DFT results

Calculations on a v_Se^{×} center (next to 3 Bi) in a sheet of BiAsSe3 (pure-element reservoirs, 45-atom supercell) with r²SCAN (remark: doubtful: it includes the strain energy of another functional's geometry) yield a formation energy of 1.16 eV.

Calculations on a v_S^{×} center (next to 2 Hf and 1 Ti) in HfTiS4 (space group P2_1/m, no. 11) (pure-element reservoirs, 36-atom supercell) with r²SCAN+rVV10 (remark: doubtful: it includes the strain energy of another functional's geometry) yield a formation energy of 3.02 eV.

With HSE, we obtain for a C_i^{×} center in Y3Co2Al9 (space group Immm, no. 71) (pure-element reservoirs, 28-atom supercell) (remark: doubtful: it includes the strain energy of another functional's geometry) a formation energy of 0.26 eV.

With PET-OMat-S (machine-learned potential), we obtain for a v_W^{×} center in Ti2WNi (space group P4/mmm, no. 123) (pure-element reservoirs, 32-atom supercell) a formation energy of 1.78 eV.